DFT results

According to r2SCAN, RuIr$_{6}$Cu (P4/mmm, no. 123) has a small-sphere absorption in water over the 400–700 nm range of 7.0 μm²/μm³ and a small-sphere absorption in water over the 700–1350 nm range of 1.5 μm²/μm³.
According to r2SCAN, Zr2TcRu (Fm-3m) has a small-sphere absorption in water over the 400–700 nm range of 7.5 μm²/μm³ and a small-sphere absorption in water over the 700–1350 nm range of 6.7 μm²/μm³.
At the r2SCAN level, CaPdZn$_{2}$ (Cmcm, no. 63) shows a small-sphere absorption in water over the 400–700 nm range of 25 μm²/μm³ and a small-sphere absorption in water over the 700–1350 nm range of 3.3 μm²/μm³.
According to r2SCAN, Mg2Pd2In (P4/mbm) has a small-sphere absorption in water over the 400–700 nm range of 23 μm²/μm³ and a small-sphere absorption in water over the 700–1350 nm range of 2.8 μm²/μm³.
At the r2SCAN level, SrIrSi (Cmce) shows a small-sphere absorption in water over the 400–700 nm range of 22 μm²/μm³ and a small-sphere absorption in water over the 700–1350 nm range of 6.4 μm²/μm³.
According to r2SCAN, SrIr$_{2}$In$_{3}$ (Cmcm, no. 63) has a small-sphere absorption in water over the 400–700 nm range of 22 μm²/μm³ and a small-sphere absorption in water over the 700–1350 nm range of 7.4 μm²/μm³.
At the r2SCAN level, BaAlGe3 (Fmm2) shows a small-sphere absorption in water over the 400–700 nm range of 11 μm²/μm³ and a small-sphere absorption in water over the 700–1350 nm range of 4.7 μm²/μm³.
At the r2SCAN level, LaY$_{3}$Co (Pm-3m, no. 221) shows a small-sphere absorption in water over the 400–700 nm range of 16 μm²/μm³ and a small-sphere absorption in water over the 700–1350 nm range of 6.9 μm²/μm³.
According to r2SCAN, Sr$_{2}$LaZn$_{6}$ (P6/mmm, no. 191) has a small-sphere absorption in water over the 400–700 nm range of 43 μm²/μm³ and a small-sphere absorption in water over the 700–1350 nm range of 4.6 μm²/μm³.
At the r2SCAN level, Ta6NbIr (Cmmm) shows a small-sphere absorption in water over the 400–700 nm range of 13 μm²/μm³ and a small-sphere absorption in water over the 700–1350 nm range of 3.7 μm²/μm³.
According to r2SCAN+rVV10, PdTeI (P42/mmc) has a small-sphere absorption in water over the 400–700 nm range of 30 μm²/μm³ and a small-sphere absorption in water over the 700–1350 nm range of 2.7 μm²/μm³.
At the r2SCAN level, LuCuSb$_{2}$ (P4/nmm, no. 129) shows a small-sphere absorption in water over the 400–700 nm range of 12 μm²/μm³ and a small-sphere absorption in water over the 700–1350 nm range of 6.1 μm²/μm³.
At the r2SCAN level, Sr$_{2}$Ga$_{5}$Ge$_{3}$ (P-4m2, no. 115) shows a small-sphere absorption in water over the 400–700 nm range of 10 μm²/μm³ and a small-sphere absorption in water over the 700–1350 nm range of 3.3 μm²/μm³.
According to r2SCAN, Zr6Os7Ga16 (Fm-3m) has a small-sphere absorption in water over the 400–700 nm range of 20 μm²/μm³ and a small-sphere absorption in water over the 700–1350 nm range of 4.9 μm²/μm³.
According to r2SCAN, Ga3Sn (Fm-3m) has a small-sphere absorption in water over the 400–700 nm range of 2.1 μm²/μm³ and a small-sphere absorption in water over the 700–1350 nm range of 0.86 μm²/μm³.
At the r2SCAN level, La$_{2}$MgAg$_{4}$Ga$_{3}$ (P-4m2, no. 115) shows a small-sphere absorption in water over the 400–700 nm range of 25 μm²/μm³ and a small-sphere absorption in water over the 700–1350 nm range of 6.2 μm²/μm³.
According to r2SCAN, SnMoO$_{4}$ (I4$_{1}$md, no. 109) has a small-sphere absorption in water over the 400–700 nm range of 1.2 μm²/μm³ and a small-sphere absorption in water over the 700–1350 nm range of 11 μm²/μm³.
According to r2SCAN, Cu$_{5}$Au$_{5}$In$_{2}$ (C2/m, no. 12) has a small-sphere absorption in water over the 400–700 nm range of 24 μm²/μm³ and a small-sphere absorption in water over the 700–1350 nm range of 1.9 μm²/μm³.
At the r2SCAN level, VFe$_{2}$Ni (P4/mmm, no. 123) shows a small-sphere absorption in water over the 400–700 nm range of 8.8 μm²/μm³ and a small-sphere absorption in water over the 700–1350 nm range of 3.2 μm²/μm³.
According to r2SCAN, NbNi4Al5 (P4/mmm) has a small-sphere absorption in water over the 400–700 nm range of 18 μm²/μm³ and a small-sphere absorption in water over the 700–1350 nm range of 6.4 μm²/μm³.
At the r2SCAN level, HoAu$_{4}$ (I4/m, no. 87) shows a small-sphere absorption in water over the 400–700 nm range of 18 μm²/μm³ and a small-sphere absorption in water over the 700–1350 nm range of 4.4 μm²/μm³.
According to r2SCAN, HfSnAs$_{2}$ (P-6m2, no. 187) has a small-sphere absorption in water over the 400–700 nm range of 8.1 μm²/μm³ and a small-sphere absorption in water over the 700–1350 nm range of 3.3 μm²/μm³.
According to r2SCAN+rVV10, NaCl-type PuAs has a small-sphere absorption in water over the 400–700 nm range of 14 μm²/μm³ and a small-sphere absorption in water over the 700–1350 nm range of 7.3 μm²/μm³.
According to r2SCAN, HfZr9Sn2 (P4/mmm) has a small-sphere absorption in water over the 400–700 nm range of 15 μm²/μm³ and a small-sphere absorption in water over the 700–1350 nm range of 4.5 μm²/μm³.
According to r2SCAN, Rh6PtAl (C2/m) has a small-sphere absorption in water over the 400–700 nm range of 8.7 μm²/μm³ and a small-sphere absorption in water over the 700–1350 nm range of 1.8 μm²/μm³.
According to r2SCAN+U+rVV10, CuIBr (P2$_{1}$/c, no. 14) has a small-sphere absorption in water over the 400–700 nm range of 30 μm²/μm³ and a small-sphere absorption in water over the 700–1350 nm range of 4.5 μm²/μm³.
At the r2SCAN level, Ag5Zn4Ga (P4/mmm) shows a small-sphere absorption in water over the 400–700 nm range of 15 μm²/μm³ and a small-sphere absorption in water over the 700–1350 nm range of 2.2 μm²/μm³.
At the r2SCAN level, Sc3MgAl2 (P4/mmm) shows a small-sphere absorption in water over the 400–700 nm range of 18 μm²/μm³ and a small-sphere absorption in water over the 700–1350 nm range of 3.8 μm²/μm³.
According to r2SCAN, SrAgGa2 (R-3m) has a small-sphere absorption in water over the 400–700 nm range of 21 μm²/μm³ and a small-sphere absorption in water over the 700–1350 nm range of 8.1 μm²/μm³.
According to r2SCAN, Sc$_{6}$MgAl$_{5}$ (Cmmm, no. 65) has a small-sphere absorption in water over the 400–700 nm range of 15 μm²/μm³ and a small-sphere absorption in water over the 700–1350 nm range of 3.1 μm²/μm³.
At the r2SCAN level, Y$_{2}$Ag$_{3}$MgSe$_{6}$ (C2/m, no. 12) shows a small-sphere absorption in water over the 400–700 nm range of 3.0 μm²/μm³ and a small-sphere absorption in water over the 700–1350 nm range of 9.3 μm²/μm³.
At the r2SCAN level, Sc$_{5}$Pb$_{3}$ (P6$_{3}$/mcm, no. 193) shows a small-sphere absorption in water over the 400–700 nm range of 16 μm²/μm³ and a small-sphere absorption in water over the 700–1350 nm range of 3.8 μm²/μm³.